According to r2SCAN meta-GGA, Mg8Ir2Ag (C2/m) has a hyperbolic window width of 0.00 eV and a ⟨ε_2^inter⟩ (800–2500 nm) of 38. According to r2SCAN meta-GGA, CaIrZnAl (C2/m) has a hyperbolic window width of 0.00 eV and a ⟨ε_2^inter⟩ (800–2500 nm) of 35. At the r2SCAN meta-GGA level, Ag6Zn7 (R-3m) shows a hyperbolic window width of 0.00 eV and a ⟨ε_2^inter⟩ (800–2500 nm) of 50. According to r2SCAN+rVV10, Y5Sb4Te (I4/mmm) has a hyperbolic window width of 0.00 eV and a ⟨ε_2^inter⟩ (800–2500 nm) of 4.2. At the r2SCAN meta-GGA level, BiSc6Se2S3 (C2/m) shows a hyperbolic window width of 0.51 eV and a ⟨ε_2^inter⟩ (800–2500 nm) of 20. At the r2SCAN meta-GGA level, HfZrNi (Ima2) shows a hyperbolic window width of 0.00 eV and a ⟨ε_2^inter⟩ (800–2500 nm) of 68. According to r2SCAN meta-GGA, ScZr5Al2 (Pbam) has a hyperbolic window width of 0.00 eV and a ⟨ε_2^inter⟩ (800–2500 nm) of 53. At the r2SCAN+rVV10 level, GaSnBi2 (P4/mmm) shows a hyperbolic window width of 0.00 eV and a ⟨ε_2^inter⟩ (800–2500 nm) of 61. At the r2SCAN+rVV10 level, La6As3Se2S (C2/m) shows a hyperbolic window width of 0.00 eV and a ⟨ε_2^inter⟩ (800–2500 nm) of 0.53. According to r2SCAN meta-GGA, SrNiGa6 (P4/mmm) has a hyperbolic window width of 0.00 eV and a ⟨ε_2^inter⟩ (800–2500 nm) of 35. At the r2SCAN meta-GGA level, Mg3Ni2Ga9 (Immm) shows a hyperbolic window width of 0.00 eV and a ⟨ε_2^inter⟩ (800–2500 nm) of 46. According to r2SCAN meta-GGA, Pd2CuZn3Al3 (P-62m) has a hyperbolic window width of 0.00 eV and a ⟨ε_2^inter⟩ (800–2500 nm) of 46. According to r2SCAN meta-GGA, Ni5Cu2Zn5 (C2/m) has a hyperbolic window width of 0.00 eV and a ⟨ε_2^inter⟩ (800–2500 nm) of 40. According to r2SCAN meta-GGA, CaPd2Sn2 (C2/m) has a hyperbolic window width of 0.00 eV and a ⟨ε_2^inter⟩ (800–2500 nm) of 25. At the r2SCAN meta-GGA level, CaCuP (P-6m2) shows a hyperbolic window width of 0.09 eV and a ⟨ε_2^inter⟩ (800–2500 nm) of 0.38. According to r2SCAN meta-GGA, Y6CuS5 (C2/m) has a hyperbolic window width of 0.00 eV and a ⟨ε_2^inter⟩ (800–2500 nm) of 31. At the r2SCAN meta-GGA level, CaRh2Ga (P63/mmc) shows a hyperbolic window width of 0.00 eV and a ⟨ε_2^inter⟩ (800–2500 nm) of 45. According to r2SCAN meta-GGA, Zr4RhPt (Cmmm) has a hyperbolic window width of 0.00 eV and a ⟨ε_2^inter⟩ (800–2500 nm) of 37. According to r2SCAN meta-GGA, SrAu2Ga3 (C2/m) has a hyperbolic window width of 0.00 eV and a ⟨ε_2^inter⟩ (800–2500 nm) of 47. At the r2SCAN meta-GGA level, BaCu2In3 (P6/mmm) shows a hyperbolic window width of 0.00 eV and a ⟨ε_2^inter⟩ (800–2500 nm) of 35. According to r2SCAN meta-GGA, Cu3Ga2 (C2/m) has a hyperbolic window width of 0.00 eV and a ⟨ε_2^inter⟩ (800–2500 nm) of 33. According to r2SCAN meta-GGA, Y2MgRh3 (P-3m1) has a hyperbolic window width of 0.00 eV and a ⟨ε_2^inter⟩ (800–2500 nm) of 38. At the r2SCAN meta-GGA level, Ca2Rh3Si (R-3m) shows a hyperbolic window width of 0.00 eV and a ⟨ε_2^inter⟩ (800–2500 nm) of 32. At the r2SCAN meta-GGA level, YRh2Pd3 (Cmmm) shows a hyperbolic window width of 0.00 eV and a ⟨ε_2^inter⟩ (800–2500 nm) of 46.